First-principles data

Within SevenNet-0 (machine-learned potential), Ba1 Si2 in P6/mmm, no. 191 (-3% biaxial strain in the (11-20) plane) is found to have a lowest optical phonon at the zone centre (negative if imaginary) of 20.79 cm⁻¹.

As4 Fe1 in C2/c, no. 15 was studied in DFT-r2SCAN, where its electron density of states mass equals 0.68 m_e, its effective density of conduction states at 300 K equals 1.4e+19 per cm³, its distance to the next conduction band equals 0.03 eV, its hole mass equals 1.0 m_e, its hole density of states mass equals 2.2 m_e and its effective density of valence states at 300 K equals 7.9e+19 per cm³.

Within DFT-HSE06, YSbSe in I4/mmm is found to have a computed band gap of 0.0 eV.

K2(N3)Br in P4/mbm was studied in DFT-r2SCAN, where its nearest neighbours (N–N) equals 1.17 Å, its nearest neighbours (K–N) equals 2.92 Å and its nearest neighbours (K–Br) equals 3.49 Å.